Simulation summary

amorphous Sn37Ga35In28 oxide was studied in r²SCAN (remark: a learned potential made the glass), where its static dielectric constant equals 14.543. a-B$_{14.9}$Si$_{13.7}$Al$_{12.9}$O$_{37.5}$N$_{21.1}$ was studied in r²SCAN (remark: a learned potential made the glass), where its static dielectric constant equals 6.477. Within r²SCAN, a-Ta-Mg-O (cation ratio Ta:Mg = 62:38) (remark: a learned potential made the glass) is found to have a static dielectric constant of 14.952. a-Zr-Pb-Ti-O (cation ratio Zr:Pb:Ti = 50:27:23) was studied in r²SCAN (remark: a learned potential made the glass), where its static dielectric constant equals 24.6. Within r²SCAN, amorphous Si82Al18 oxynitride with 68% N (remark: a learned potential made the glass) is found to have a static dielectric constant of 7.701. a-SiN$_{0.333}$ (density 2.651 g/cm³) was studied in r²SCAN (remark: a learned potential made the glass), where its static dielectric constant equals 16.231. amorphous germanium-antimony-sulfur (27 at.% Ge, 33 at.% Sb and 40 at.% S) was studied in r²SCAN (remark: a learned potential made the glass), where its static dielectric constant equals 24.992. amorphous Ge38As15Se24Te23 was studied in r²SCAN (remark: a learned potential made the glass), where its static dielectric constant equals 19.848.